Calculated properties

## monoclinic Ag5DyBa2S6 (C2/m, no. 12)
r²SCAN results
nearest neighbours (Ag–S): 2.39 Å
nearest neighbours (Dy–S): 2.77 Å
nearest neighbours (Ba–S): 3.16 Å

## L12 Al3Lu (Pm-3m, no. 221)
r²SCAN results
nearest neighbours (Lu–Al): 2.94 Å

## tetragonal CuBaAs (I41md, no. 109)
r2SCAN+rVV10 results
nearest neighbours (Cu–As): 2.50 Å
nearest neighbours (Ba–Cu): 3.31 Å

## monoclinic C10H6N12O8 (P21/c, no. 14)
r2SCAN+rVV10 results
nearest neighbours (C–H): 1.08 Å
nearest neighbours (O–N): 1.22 Å
nearest neighbours (C–N): 1.29 Å
nearest neighbours (C–O): 1.34 Å
nearest neighbours (N–N): 1.38 Å

## orthorhombic Rb2GeAs2 (Ibam, no. 72)
r2SCAN+rVV10 results
nearest neighbours (Ge–As): 2.46 Å
nearest neighbours (Rb–Ge): 3.54 Å

## monoclinic In9Ba19N9 (C2/m, no. 12)
r2SCAN+rVV10 results
nearest neighbours (Ba–N): 2.45 Å
nearest neighbours (In–In): 2.94 Å

## triclinic C2H7CmO8S (P-1, no. 2)
r2SCAN+rVV10 results
nearest neighbours (H–O): 0.98 Å
nearest neighbours (H–C): 1.08 Å
nearest neighbours (C–O): 1.27 Å
nearest neighbours (O–S): 1.48 Å
nearest neighbours (Cm–O): 2.40 Å

## Cs6CaS4 (P63mc)
r2SCAN+rVV10 results
nearest neighbours (Ca–S): 2.71 Å
nearest neighbours (Cs–S): 3.45 Å

## MgIrCuZn (Pmmm)
r²SCAN results
nearest neighbours (Ir–Zn): 2.64 Å
nearest neighbours (Mg–Cu): 2.64 Å

## monoclinic Y5GeSe5 (C2/m, no. 12)
r2SCAN+rVV10 results
nearest neighbours (Y–Se): 2.81 Å
nearest neighbours (Y–Ge): 2.82 Å

## orthorhombic PdCo5Ti6 (Immm, no. 71)
r²SCAN results
nearest neighbours (Ti–Co): 2.57 Å
nearest neighbours (Ti–Pd): 2.66 Å

## Gd2Ni12As7 (P-6)
r²SCAN results
nearest neighbours (Ni–As): 2.24 Å
nearest neighbours (Gd–As): 2.97 Å

## KLiCu2Se2 (P-3m1)
r²SCAN results
nearest neighbours (Cu–Se): 2.40 Å
nearest neighbours (Li–Cu): 2.76 Å
nearest neighbours (K–Se): 3.34 Å

## rhombohedral In3PdK3O8 (R-3m, no. 166)
r²SCAN results
nearest neighbours (Pd–O): 2.05 Å
nearest neighbours (In–O): 2.18 Å
nearest neighbours (K–O): 2.71 Å

## Pd8Ga2As (C2/m)
r²SCAN results
nearest neighbours (Pd–Ga): 2.45 Å
nearest neighbours (Pd–As): 2.46 Å

## orthorhombic Zn3Sr3Si2 (Cmcm, no. 63)
r²SCAN results
nearest neighbours (Zn–Si): 2.46 Å
nearest neighbours (Sr–Zn): 3.14 Å
nearest neighbours (Sr–Si): 3.24 Å